{"compound": "mullite-type Al2Bi2Fe2O9", "method": "r²SCAN+U", "unit cell volume (30 atoms) [Å³]": 381.0}
{"compound": "Al2ScTa", "space_group": "Pmn21, no. 31", "method": "GGA-PBEsol", "unit cell volume (8 atoms) [Å³]": 146.8}
{"compound": "BeCaHSb", "space_group": "P3m1, no. 156", "method": "HSE", "unit cell volume (4 atoms) [Å³]": 69.09}
{"compound": "Ni2Pt5", "space_group": "I4/mmm, no. 139", "method": "MEAM (force field)", "unit cell volume (14 atoms) [Å³]": 193.9}
{"compound": "CuHfLiSe3", "space_group": "Cmc21, no. 36", "method": "GGA-PBE", "unit cell volume [Å³]": 518.9, "number of atoms in the cell": 24, "volume per atom [Å³]": 21.62}
{"compound": "VCu", "space_group": "Pm-3m", "method": "DFT-LDA", "unit cell volume [Å³]": 24.20, "number of formula units Z": 1}
{"compound": "ZnSnO2", "space_group": "I4mm", "method": "PBE+D3(BJ)", "unit cell volume [Å³]": 130.0, "number of atoms in the cell": 8, "volume per atom [Å³]": 16.25}
{"compound": "Al13Zn7Zr6", "space_group": "Cmmm, no. 65", "method": "r²SCAN", "unit cell volume (52 atoms) [Å³]": 866.8}
{"compound": "RaGa2SiSe6", "space_group": "P1", "method": "r²SCAN+rVV10", "unit cell volume [Å³]": 266.5, "number of formula units Z": 1, "volume per atom [Å³]": 26.65}
{"compound": "La3N5Ru", "space_group": "Pnma, no. 62", "method": "r²SCAN+rVV10", "unit cell volume (Z = 4) [Å³]": 574.9}
{"compound": "Cr2Ti", "space_group": "Fd-3m, no. 227", "method": "r²SCAN", "unit cell volume [Å³]": 317.5, "number of formula units Z": 8}
{"compound": "LuNa3Sb2", "space_group": "I-42d, no. 122", "method": "r²SCAN", "unit cell volume [Å³]": 754.3, "number of formula units Z": 4}